Simulation summary

Li5FBr4 (I4/mmm, tetragonal) / PBEsol / conventional cell volume: 382.3 Å³ / number of formula units Z: 2